{"compound": "Ce2(CN2)N2", "space_group": "P-3m1", "method": "r²SCAN", "lattice vibrational entropy at 50 K [J/(mol K)]": 9.1, "lattice vibrational entropy at 100 K [J/(mol K)]": 37.1, "lattice vibrational entropy at 200 K [J/(mol K)]": 95.9, "lattice vibrational entropy at 298 K [J/(mol K)]": 143.5, "lattice vibrational entropy at 600 K [J/(mol K)]": 243.6, "lattice vibrational entropy at 1000 K [J/(mol K)]": 325.5}
{"compound": "ScCu2Ga2 intermetallic", "space_group": "P4/nmm, No. 129", "method": "r²SCAN", "energy above the convex hull [meV atom⁻¹]": 53, "cohesive energy [eV atom⁻¹]": 3.87, "density of states at the Fermi level [per eV per atom]": 0.47, "band-structure Sommerfeld coefficient γ_band [mJ/(mol K²)]": 5.55, "density [g cm⁻³]": 6.62}
{"compound": "germanium (Ge)", "space_group": "I4/mmm, No. 139", "method": "r²SCAN", "energy above the convex hull [meV atom⁻¹]": 102, "cohesive energy [eV atom⁻¹]": 3.78, "density of states at the Fermi level [per eV per atom]": 0.014, "band-structure Sommerfeld coefficient γ_band [mJ/(mol K²)]": 0.03, "density [g cm⁻³]": 4.98, "experiment": "Ge (Fd-3m): cohesive energy = 372 kJ/mol, or 3.86 eV per atom (0 K), density = 5.4 g/cm³ (printed as specific gravity)"}
{"compound": "barium manganese cobalt phosphide BaMnCoP2", "space_group": "I-4m2, No. 119", "method": "PBEsol+DMFT", "electronic specific heat coefficient [mJ/(mol K²)]": 9.490}